DFT-LDA run on CdGaBiTe (R3m), on the lattice of CdAlBiTe finished: density of electronic states g(E) within roughly 0.2 eV on either side of the Fermi level = 0.038 states/eV per atom
DFT (r2SCAN) run on Mg₂RhAl₃ (R3̄m), at p = 10 GPa finished: density of electronic states g(E) within roughly 0.2 eV on either side of the Fermi level = 0.275 states/eV per atom, G_VRH = 86.66 GPa, Hill-averaged Young's modulus = 215.7 GPa, C11 = 243.5 GPa, C12 = 79.98 GPa, C13 = 80.78 GPa
hybrid DFT (HSE06) run on Al₃As₂Se (P3̄m1) finished: density of electronic states g(E) within roughly 0.2 eV on either side of the Fermi level = 0.146 states/eV per atom
DFT (PBEsol) run on SnMn₄Se₂Te₃ (I4̄m2) finished: density of electronic states g(E) within roughly 0.2 eV on either side of the Fermi level = 0.513 states/eV per atom, spin polarisation near the Fermi level = -38.48 %, largest local magnetic moment (spin contribution) = 4.241 μB
DFT-LDA run on PtNi3Si2 (P-6m2), at 1.5 GPa finished: density of electronic states g(E) within roughly 0.2 eV on either side of the Fermi level = 0.554 states/eV per atom
rev-vdW-DF2 run on TiPt₂Se₆ (P3̄m1), at p = 2 GPa finished: density of electronic states g(E) within roughly 0.2 eV on either side of the Fermi level = 0.277 states/eV per atom
DFT (r2SCAN) run on WMoSi3C5 (R3m), -1.5% biaxial strain in the (0001) plane finished: density of electronic states g(E) within roughly 0.2 eV on either side of the Fermi level = 0.325 states/eV per atom, E(ε) − E(0) = 8.471 meV/atom, mean in-plane normal stress in the tension-positive convention = -8.098 GPa
MN15-L run on AlB₃P₂As₂ (P3m1), (0001) in-plane biaxial strain of -1% finished: density of electronic states g(E) within roughly 0.2 eV on either side of the Fermi level = 0.147 states/eV per atom
DFT (PBEsol) run on MgPt4Zn3 (I4/mmm), +2.4% biaxial strain in the (100) plane, other dimensions held finished: density of electronic states g(E) within roughly 0.2 eV on either side of the Fermi level = 0.241 states/eV per atom, E(ε) − E(0) = 18.41 meV/atom, mean in-plane normal stress in the tension-positive convention = 8.263 GPa
optB88-vdW run on SrPd2Ge2 (I4/mmm) finished: density of electronic states g(E) within roughly 0.2 eV on either side of the Fermi level = 0.554 states/eV per atom
DFT (PBEsol) run on CoAuSn₄ (P4/mmm), (101) surface, film thickness 3.7 Å (remark: doubtful) finished: density of electronic states g(E) within roughly 0.2 eV on either side of the Fermi level = 0.859 states/eV per atom
DFT (r2SCAN) run on Zr2HfCu3 (P4/mmm) (remark: doubtful: the cells may be in different spin or electronic states, so their differences needn't come from the stated change) finished: density of electronic states g(E) within roughly 0.2 eV on either side of the Fermi level = 1.374 states/eV per atom
DFT (PBEsol) run on ScZrCu₂Ga₂ (P6̄m2), in the YZrCu₂Ga₂ lattice finished: density of electronic states g(E) within roughly 0.2 eV on either side of the Fermi level = 0.752 states/eV per atom, direction-averaged ω_p = 2.950 eV, free-carrier plasma energy in the ab plane = 2.896 eV, unscreened plasma frequency along c = 3.057 eV, ρ × λ (directional average) = 14.23 10⁻¹⁶ Ω m², in-plane ρλ product = 15.92 10⁻¹⁶ Ω m²
mBEEF run on Hf₂Sn (I4/mmm), (001) surface, film thickness 9.6 Å finished: density of electronic states g(E) within roughly 0.2 eV on either side of the Fermi level = 1.375 states/eV per atom
DFT (PBEsol) run on Sr₂AuSb (R3̄m), in the Sr₂AuAs lattice finished: density of electronic states g(E) within roughly 0.2 eV on either side of the Fermi level = 0.270 states/eV per atom, average electron speed at the Fermi level = 2.470 10⁵ m/s
LAK run on Sc3RuIr2Al3 (P-62m), on the lattice of Sc3RuIr2Ga3 (remark: doubtful) finished: density of electronic states g(E) within roughly 0.2 eV on either side of the Fermi level = 0.723 states/eV per atom
DFT (r2SCAN) run on CrCo₂ (Cmcm), (001) surface, film thickness 9.8 Å (remark: doubtful) finished: density of electronic states g(E) within roughly 0.2 eV on either side of the Fermi level = 0.979 states/eV per atom, spin polarisation near the Fermi level = -28.38 %, largest local magnetic moment (spin contribution) = 2.986 μB
DFT (PBEsol) run on Hf₂MoCoIr₂Si₃ (Amm2) finished: density of electronic states g(E) within roughly 0.2 eV on either side of the Fermi level = 0.648 states/eV per atom, spin polarisation near the Fermi level = 1.29 %, largest local magnetic moment (spin contribution) = 0.157 μB
DFT (PBEsol) run on In₂B₃As₂Sb₃ (Imm2) finished: density of electronic states g(E) within roughly 0.2 eV on either side of the Fermi level = 0.206 states/eV per atom
BLYP run on Y5Ag (P4/mmm) finished: density of electronic states g(E) within roughly 0.2 eV on either side of the Fermi level = 1.523 states/eV per atom
DFT (r2SCAN) run on HfPtNiIn, film with its surfaces parallel to the (110) planes, ~9 Å thick, outermost In replaced by Ga finished: density of electronic states g(E) within roughly 0.2 eV on either side of the Fermi level = 0.635 states/eV per atom
optB86b-vdW run on Ti₂Pt₂NiCuAl₂ (P4̄m2), at p = 10 GPa finished: density of electronic states g(E) within roughly 0.2 eV on either side of the Fermi level = 0.615 states/eV per atom
DFT (r2SCAN) run on In₄NAs₃ (Amm2), (001) biaxial strain, ε_∥ = -2.25%, ε_⊥ = 0 finished: density of electronic states g(E) within roughly 0.2 eV on either side of the Fermi level = 0.118 states/eV per atom, E(ε) − E(0) = 11.82 meV/atom, mean in-plane normal stress in the tension-positive convention = -3.560 GPa
hybrid DFT (HSE06) run on Hf3Fe2Ni (P4/mmm), +3% uniaxial strain along [100] finished: density of electronic states g(E) within roughly 0.2 eV on either side of the Fermi level = 0.658 states/eV per atom, axial stress under uniaxial loading (tensile positive) = 6.013 GPa
GAM run on Mg₂Ni₂Si₃ (C2/m), at p = 2 GPa finished: density of electronic states g(E) within roughly 0.2 eV on either side of the Fermi level = 0.279 states/eV per atom
DFT (r2SCAN) run on Ag₇Tl (Fm3̄m) (remark: doubtful: the k-mesh, or the interpolation on it, may be too coarse) finished: density of electronic states g(E) within roughly 0.2 eV on either side of the Fermi level = 0.208 states/eV per atom
PBEsol+SOC run on SrFe₂Se₆ (P3̄1m), at p = 1.5 GPa (remark: doubtful: the cells may differ in a second way, such as a distortion that only some of them made, so their differences needn't come from the stated change) finished: density of electronic states g(E) within roughly 0.2 eV on either side of the Fermi level = 0.632 states/eV per atom, largest local magnetic moment (spin contribution) = 0.878 μB, max. abs. orbital moment on a single atom = 0.063 μB
hybrid DFT (HSE06) run on CuAu₂Zn₃ (P4/mmm) finished: density of electronic states g(E) within roughly 0.2 eV on either side of the Fermi level = 0.207 states/eV per atom
hybrid DFT (HSE06) run on InGeTe₃ (P2₁/m), (010) surface, film thickness 6.4 Å (remark: doubtful) finished: density of electronic states g(E) within roughly 0.2 eV on either side of the Fermi level = 0.411 states/eV per atom
vdW-DF-C09 run on LaY₂Cu (P4/mmm), (110) surface, film thickness 7.4 Å finished: density of electronic states g(E) within roughly 0.2 eV on either side of the Fermi level = 1.493 states/eV per atom
HSE06+D3(BJ) run on Hf₃Se₂ (I4/mmm), ε_[110] = +1.5%, uniaxial finished: density of electronic states g(E) within roughly 0.2 eV on either side of the Fermi level = 0.265 states/eV per atom, E(ε) − E(0) = 4.240 meV/atom, axial stress under uniaxial loading (tensile positive) = 4.462 GPa
LDA (VWN) run on MnAl₆Ga₂ (P6̄2m) finished: density of electronic states g(E) within roughly 0.2 eV on either side of the Fermi level = 0.347 states/eV per atom